{"compound": "Hf2As3S", "space_group": "P4mm", "method": "WC", "DOS within ~0.2 eV of EF [states/eV per atom]": 0.191}
{"compound": "InBa3Se4Br", "space_group": "I4/mcm", "system": "Se vacancy (VSe)", "method": "HSE06 hybrid DFT", "(2+/0) CTL above the VBM [eV]": 1.38, "(2+/0) CTL below the CBM [eV]": 1.77}
{"compound": "amorphous Ge28Te60Se12", "method": "r2SCAN+rVV10", "remark": "a learned potential made the glass", "specific heat capacity in the harmonic approximation at 500 K [kJ/(kg K)]": 0.232, "specific heat capacity in the harmonic approximation at 600 K [kJ/(kg K)]": 0.232}
{"compound": "CdAu2GeSe2Te2", "space_group": "Fmm2", "method": "HSE06 hybrid DFT", "remark": "doubtful: it includes the strain energy of another functional's geometry", "ΔEf [eV per atom]": -0.21}